Calculated properties

Formula	Symmetry	Case	Method	Remark	Result	measured
Zn2Sb	C2/m	-	r2SCAN	elastically unstable	ρ_calc 7.02 g/cm³	-
YInSn2Cl8	P-1	-	r2SCAN+rVV10	-	E_hull 62 meV per atom; atomisation energy per atom 3.67 eV atom⁻¹; ρ_calc 3.39 g/cm³; SOC-corrected formation energy -1.625 eV atom⁻¹	-
Fr4RbBr5	Immm	-	r2SCAN+rVV10	-	Bader partial charge averaged over Fr sites 0.84 e; Bader partial charge averaged over Rb sites 0.85 e; Bader partial charge averaged over Br sites -0.84 e	-
Y2FeRu5B2	P4/mbm	-	r2SCAN	-	magnetic moment per atom 0.0 μB/atom	-
C9H9NO4	P-1	-	r2SCAN+rVV10	-	Bader partial charge averaged over C sites 0.21 e; Bader partial charge averaged over H sites 0.13 e; Bader partial charge averaged over O sites -0.87 e; Bader partial charge averaged over N sites 0.37 e	-
PZT 20/80	Cmm2	temperature: 300 K	r2SCAN	-	lattice thermal conductivity 2.4 W/(m K); k_L (no isotope scattering) 2.4 W/(m K); κ_ph with boundary scattering for 100 nm grains 2.0 W/(m K); lattice thermal diffusivity (D_lat) 0.94 mm²/s; heat capacity at constant volume (C_v) 2.52 MJ/(m³ K); anharmonic phonon line width in % of frequency (heat-capacity-weighted average) 5.3	-
Ru2YGe2	I4/mmm	-	r2SCAN	-	reflectance at 450 nm 41 %; reflectance at 550 nm 44 %; reflectance at 633 nm 47 %; reflectance at 650 nm 47 %	-
Sc3Zn4Al2	C2/m	-	r2SCAN	-	d_NN(Zn–Zn) 2.50 Å; closest Zn–Al contact distance 2.53 Å; closest Sc–Zn contact distance 2.85 Å	-
tetragonal niobium phosphide (001)/cubic TaIr3(100) interface	-	-	r2SCAN+rVV10	-	minimum interfacial distance 2.43 Å	-
Zn2Cu3La	Cmmm	-	r2SCAN	-	lanthanum electric field gradient (V_zz) 5.47 ×10²¹ V/m²; EFG asymmetry (La) 0.24; magnitude of C_Q(La) 27.3 MHz; position of the highest-frequency peak in the lanthanum NQR spectrum 5.81 MHz; zinc electric field gradient (V_zz) 2.92 ×10²¹ V/m²; EFG asymmetry (Zn) 0.74	-
TaNb2	Cmmm	-	r2SCAN	-	5d orbital population per Ta atom (occupied states) 3.9; DOS-weighted average of E − E_F over occupied Ta 5d states -1.66 eV; 4d orbital population per Nb atom (occupied states) 4.3; DOS-weighted average of E − E_F over occupied Nb 4d states -1.67 eV	-
AuAgPd6	C2/m	-	r2SCAN	-	silver electric field gradient (V_zz) 0.60 ×10²¹ V/m²; EFG asymmetry (Ag) 0.63	-
Nb2Ba4TeO12	R3m	electron transport	r2SCAN with spin–orbit coupling	-	maximum S²σ/τ at 300 K 22 ×10¹⁰ W/(m K² s); maximum S²σ/τ at 600 K 34 ×10¹⁰ W/(m K² s); maximum S²σ/τ at 900 K 40 ×10¹⁰ W/(m K² s)	-
SnBiSe2I	P21/m	-	r2SCAN+rVV10	-	E_form -0.4 eV atom⁻¹	-
MnFe5Al6	P4/mmm	-	r2SCAN	-	E_form -0.3 eV atom⁻¹	-
Ir4Sc3Si4	Immm	-	r2SCAN	-	Sc 3d partial density of states at the Fermi level per eV per Sc atom 0.40; Ir 5d partial density of states at the Fermi level per eV per Ir atom 0.38; Si 3p partial density of states at the Fermi level per eV per Si atom 0.21	-
grossite monocalcium dialuminate	-	-	vdW-DF3-opt2	-	E_form -3.2 eV atom⁻¹	formation enthalpy = -950.7 kcal/mol (298 K)
Co2Sr3O6	C2/c	-	HSE06	-	computed smallest direct gap 2.76 eV	-
LiLa4NiO8	Cmmm	-	r2SCAN+U	-	magnetic moment per atom 0.0 μB/atom	-
CrCu2Tl2Se4	C2/m	-	r2SCAN	-	ρλ along the worst axis 75.1 ×10⁻¹⁶ Ω m²; spin polarisation of the current 16 %	-
WYN3	P21/m	-	r2SCAN with spin–orbit coupling	-	Seebeck coefficient S of the undoped material at 900 K -271 μV K⁻¹	-
Ga2Mg6N	Fm-3m	(110) surface, outermost layer a half-occupied layer of Mg, subsurface Mg2Ga2N	r2SCAN	-	average surface stress (f_xx + f_yy)/2 (positive in tension) 0.6 N/m	-
GaNi3Sc3	Cmcm	-	r2SCAN	-	4p orbital population per Ga atom (occupied states) 2.8; DOS-weighted average of E − E_F over occupied Ga 4p states -3.08 eV	-
Cs3Sm2TbSe6	C2/m	-	r2SCAN+rVV10	-	electron effective mass 0.48 m0	-
Sc6Si2SeS3	C2/m	-	HSE06	-	computed band gap 0.0 eV	-
MnMg2CaS4	I4/mmm	-	r2SCAN	-	Bader partial charge averaged over Ca sites 1.48 e; Bader partial charge averaged over Mg sites 1.71 e; Bader partial charge averaged over Mn sites 1.28 e; Bader partial charge averaged over S sites -1.55 e	-
VMnCa2O6	P21/m	-	r2SCAN+U	Some of its fitted couplings may be false, so none of these values can be relied on	average spin moment per Mn atom including induced moments 4 Bohr magnetons	-
AcLaLi4K2As4	C2/m	-	HSE06	-	average nearest-neighbor distance around Ac (CN = 12) 3.303 Å; average nearest-neighbor distance around La (CN = 12) 3.274 Å	-
chromium heminitride	P-31m	(11-21) surface, outermost layer 3 Cr, subsurface 2 N and, on the other side, outermost layer N, subsurface 3 Cr	r2SCAN	-	mean specific surface energy 1.75 J m-2; mean surface stress (f_xx + f_yy)/2 (tension positive) 0.2 N/m	-
AlFeLiH6	P312	-	r2SCAN	-	modulus of elasticity in shear 19 GPa; Young's modulus E 48 GPa	-
CuGeAsSe	R3m	(10-11) surface, ending in Cu over As and, on the other side, ending in Se over Ge	r2SCAN	-	mean specific surface energy 0.76 J m-2; mean surface stress (f_xx + f_yy)/2 (tension positive) 0.5 N/m	-
BeMg3O4	P63mc	-	PET-OMAD-S (machine-learned potential)	-	κ_l,avg (300 K) 26.82 W/(m K); lattice contribution to the thermal conductivity normal to the c axis at 300 K 23.90 W/(m K); c-axis lattice thermal conductivity at 300 K 32.66 W/(m K); lattice thermal conductivity (κ_xx + κ_yy + κ_zz)/3 at 300 K with one isotope per element 27.70 W/(m K)	-